SrCaYBiO6 (space group P-1) by HSEsol => net moment 0.00 μB per formula unit
NiCO3·5H2O (space group P-1) by r²SCAN+rVV10 => net magnetic moment 0.00 μB per formula unit
TiBiRu2O6 (space group R3) by DFT (PBE) (remark: another spin order may be lower) => magnetic moment 1.00 μB/formula unit
Zr2PS (space group R3m) by DFT (r2SCAN) => total spin moment per formula unit 0.00 μB
EuBO3 (space group Pnma) by DFT (r2SCAN) => net moment per formula unit 6.0 μB
rhodochrosite (MnCO3) (space group R-3c) by r²SCAN+D3 (remark: D3 may have made this false; in its own antiferromagnetic order) => magnetic moment 0.00 μB per formula unit
potassium tetraiodopalladate (space group P4/mmm) by DFT (r2SCAN) => magnetic moment 0.00 μB per formula unit
cerium monosilicide (space group Pnma) by PBE+D3 => net moment 0.67 μB per formula unit
Ti5Co2Pd13 (space group P4/m) by DFT (r2SCAN) => total spin moment 1.09 μB/formula unit
Zr2SnS6 (space group P-31m) by r²SCAN+rVV10 => net moment 0.00 μB/formula unit
KNbSe2 (space group P63/mmc) by r²SCAN+rVV10 => magnetic moment 0.00 μB/formula unit
Mn13Pd7Zn (space group Imm2) by DFT (r2SCAN) => magnetic moment 3.96 μB per formula unit